First-principles data

compound & symmetry & case & method & result \\
\hline
AgSrPoF & P4/nmm & - & DFT-r2SCAN & energy of formation -2.02 eV per atom \\
one-dimensional long-period superstructure Cu$_3$Pd & P4/mmm & - & DFT-r2SCAN & plasma frequency 5.59 eV; rms Fermi velocity 7.50 ×10⁵ m/s; resistivity times mean free path 12.9 ×10⁻¹⁶ Ω m²; lowest plasma frequency 5.39 eV; highest plasma frequency 5.69 eV; resistivity times mean free path along best axis 12.0 ×10⁻¹⁶ Ω m² \\
Ni$_2$Ru$_3$Mo$_5$ & Cm & 7.5 GPa & r2SCAN+rVV10 & density of states within about 0.2 eV of the Fermi level 0.866 states/eV per atom \\
Pd$_3$BH & R3c & - & DFT-r2SCAN & energy above competing phases 22 meV/atom; states at Fermi level 0.25 per eV per atom \\
PdTc$_3$ & P6$_3$/mmc & - & DFT-r2SCAN & interband ε2 (0.5 eV) 57; interband ε2 (0.75 eV) 51; interband ε2 (1 eV) 65; interband ε2 (1.25 eV) 44; interband ε2 (1.5 eV) 49; interband ε2 (2 eV) 54 \\
In$_3$Cd$_2$ZnMn & C2/m & - & DFT-r2SCAN & net moment 0.54 μB per atom \\
Au2ZnGeS3Te & Cm & - & DFT-r2SCAN & volume 23.5 Å³ per atom \\
HgAgGd$_2$ & Fm-3m & - & DFT-r2SCAN & electrons per atom (filled shells, Gd 5d) 2.3; band centre from the Fermi level (filled shells, Gd 5d) -2.02 eV; electrons per atom (filled shells, Gd 4f) 7.0; band centre from the Fermi level (filled shells, Gd 4f) -6.02 eV; electrons per atom (filled shells, Ag 4d) 9.7; band centre from the Fermi level (filled shells, Ag 4d) -5.13 eV \\
SrY2O4 & Cmcm & (130) surface, ending in SrO over 2 O, from the bulk band edges & DFT-r2SCAN & surface ionization energy 4.64 eV \\
GaSr$_3$N$_3$ & Pnma & - & DFT-r2SCAN & distance to the next valence band 0.00 eV \\
Nb$_2$Cs$_5$S$_4$Br$_9$ & Immm & temperature: 300 K & r2SCAN+rVV10 & lattice thermal conductivity within one 100 nm grain (a) 0.53 W/(m K); lattice thermal conductivity within one 100 nm grain (b) 0.40 W/(m K); lattice thermal conductivity within one 100 nm grain (c) 0.39 W/(m K) \\
BeBaO$_2$ & P3$_1$21 & - & r2SCAN shifted to the HSE06 gap & onset of direct absorption at 1 per μm 6.06 eV; calculated onset above band gap 0.26 eV; onset of direct absorption at 10 per μm 6.53 eV; direct absorption at 589 nm 0.00 per μm; efficiency of an ideal solar cell 0.5 μm thick by direct absorption 0.0 % \\